Within r2SCAN+U+rVV10, CrMoBr6 in P42/m is found to have a unit cell volume (Z = 2) of 474.2 Å³ and a volume per atom of 29.64 Å³.